First-principles data

- orthorhombic LaYTi2O6 (space group Pmc21, No. 26): r2SCAN+U La-site V_zz -10.5 ×10²¹ V/m², EFG asymmetry (La) 0.58, abs(C_Q) for La 52.1 MHz, highest zero-field quadrupole resonance frequency of the La nuclei 10.8 MHz, Y-site V_zz -6.09 ×10²¹ V/m², EFG asymmetry (Y) 0.44
- CaCoPt2Si2 (space group Cmmm): DFT-r2SCAN Ca-site V_zz -0.19 ×10²¹ V/m², EFG asymmetry (Ca) 0.69, abs(C_Q) for Ca 0.183 MHz, highest zero-field quadrupole resonance frequency of the Ca nuclei 0.037 MHz, Co-site V_zz 3.77 ×10²¹ V/m²
- Sr3Fe2PdO9 (space group P-3m1): r2SCAN+U Fe-site V_zz 0.06 ×10²¹ V/m², EFG asymmetry (Fe) 0.00
- ZrFeZn2 (space group Cmcm): DFT-r2SCAN Zn-site V_zz 3.18 ×10²¹ V/m², EFG asymmetry (Zn) 0.19, abs(C_Q) for Zn 9.38 MHz, highest zero-field quadrupole resonance frequency of the Zn nuclei 2.79 MHz
- orthorhombic HfTa5Ru6 (space group Cmmm, No. 65): DFT-r2SCAN Hf-site V_zz 2.98 ×10²¹ V/m², EFG asymmetry (Hf) 0.93, abs(C_Q) for Hf 243 MHz, highest zero-field quadrupole resonance frequency of the Hf nuclei 47.2 MHz
- orthorhombic Ga2SiF6 (space group Pnnm, No. 58): DFT-r2SCAN Ga-site V_zz -4.03 ×10²¹ V/m², EFG asymmetry (Ga) 0.04, abs(C_Q) for Ga 16.6 MHz, highest zero-field quadrupole resonance frequency of the Ga nuclei 8.33 MHz, Si-site V_zz -0.139 ×10²¹ V/m², EFG asymmetry (Si) 0.84
- orthorhombic La2AuSe (space group Cmcm, No. 63): r2SCAN+rVV10 Se-site V_zz 1.33 ×10²¹ V/m², EFG asymmetry (Se) 0.21
- tetragonal LaCrMnC2 (space group I-4m2, No. 119): DFT-r2SCAN C-site V_zz -0.79 ×10²¹ V/m², EFG asymmetry (C) 0.83
- tetragonal VNi14Si (space group P4/mmm, No. 123): DFT-r2SCAN V-site V_zz -0.99 ×10²¹ V/m², EFG asymmetry (V) 0.00, abs(C_Q) for V 1.25 MHz, highest zero-field quadrupole resonance frequency of the V nuclei 0.267 MHz, Si-site V_zz -0.37 ×10²¹ V/m², EFG asymmetry (Si) 0.00
- monoclinic Pt8Zn2Sb (space group C2/m, No. 12): DFT-r2SCAN Zn-site V_zz -2.98 ×10²¹ V/m², EFG asymmetry (Zn) 0.33, abs(C_Q) for Zn 8.79 MHz, highest zero-field quadrupole resonance frequency of the Zn nuclei 2.58 MHz, Sb-site V_zz -13.6 ×10²¹ V/m², EFG asymmetry (Sb) 0.40
- Ba2CaMnV2F14 (space group C2/c): r2SCAN+U V-site V_zz -9.11 ×10²¹ V/m², EFG asymmetry (V) 0.30, abs(C_Q) for V 11.5 MHz, highest zero-field quadrupole resonance frequency of the V nuclei 2.43 MHz
- Hf2TiRh3 (space group Immm): DFT-r2SCAN Hf-site V_zz 7.79 ×10²¹ V/m², EFG asymmetry (Hf) 0.64, abs(C_Q) for Hf 635 MHz, highest zero-field quadrupole resonance frequency of the Hf nuclei 130 MHz, Ti-site V_zz -1.84 ×10²¹ V/m², EFG asymmetry (Ti) 0.87
- Fr2MoOF5 (space group I4mm): r2SCAN+U Fr-site V_zz -3.23 ×10²¹ V/m², EFG asymmetry (Fr) 0.60, Mo-site V_zz -2.65 ×10²¹ V/m², EFG asymmetry (Mo) 0.00, abs(C_Q) for Mo 1.41 MHz, highest zero-field quadrupole resonance frequency of the Mo nuclei 0.423 MHz
- tetragonal cadmium indium selenide (space group I-42m, No. 121): r2SCAN+rVV10 Cd-site V_zz 0.66 ×10²¹ V/m², EFG asymmetry (Cd) 0.00, In-site V_zz -0.49 ×10²¹ V/m², EFG asymmetry (In) 0.00, abs(C_Q) for In 9.12 MHz, highest zero-field quadrupole resonance frequency of the In nuclei 1.52 MHz
- rhombohedral YCu2Au4Al (space group R-3m, No. 166): DFT-r2SCAN Al-site V_zz 0.33 ×10²¹ V/m², EFG asymmetry (Al) 0.00, abs(C_Q) for Al 1.17 MHz, highest zero-field quadrupole resonance frequency of the Al nuclei 0.350 MHz
- C10H16N6NiO6 (space group P21/c): r2SCAN+rVV10 Ni-site V_zz 9.64 ×10²¹ V/m², EFG asymmetry (Ni) 0.40, abs(C_Q) for Ni 37.8 MHz, highest zero-field quadrupole resonance frequency of the Ni nuclei 19.4 MHz